With rev-vdW-DF2, we obtain for Ta3AlC (Pm-3m) a unit-cell volume (5 atoms) of 78.09 Å³ and a volume per atom of 15.62 Å³.
With r2SCAN, we obtain for YSc3Se4 (Cmmm, orthorhombic) a unit-cell volume of 340.5 Å³, a number of formula units Z of 2 and a volume per atom of 21.28 Å³.
Calculations on MoC2 (P6222, hexagonal) with PBE yield a unit-cell volume of 79.07 Å³ and a number of formula units Z of 3.
With MACE-MPA-0 (machine-learned potential), we obtain for CaCu5 (P6/mmm) a unit-cell volume (6 atoms) of 92.19 Å³.
With r2SCAN, we obtain for Sc2NF (P63/mmc) a unit-cell volume of 99.92 Å³ and a number of formula units Z of 2.
Calculations on BaSrZr2O6 (Cmmm, orthorhombic) with r2SCAN yield a unit-cell volume of 289.4 Å³ and a number of formula units Z of 2.
With HSE06, we obtain for Cs2Ti2Te3Se (P1, triclinic) a unit-cell volume of 335.1 Å³ and a number of atoms in the cell of 8.
With BEEF-vdW, we obtain for In4NAs2P (P3m1) a unit-cell volume (Z = 1) of 205.5 Å³.
With r2SCAN, we obtain for HgSe (Pmmn) a unit-cell volume (Z = 6) of 369.6 Å³.
Calculations on AgCuSnTe3 (P21/m, monoclinic) with r2SCAN yield a unit-cell volume (12 atoms) of 318.9 Å³ and a volume per atom of 26.58 Å³.
With r2SCAN+rVV10, we obtain for YMg2O2(PO4) (P-1, triclinic) a unit-cell volume (Z = 8) of 879.2 Å³.
With r2SCAN+U, we obtain for Fe(SeO4)(OH) (Cc, monoclinic) a unit-cell volume (32 atoms) of 368.3 Å³.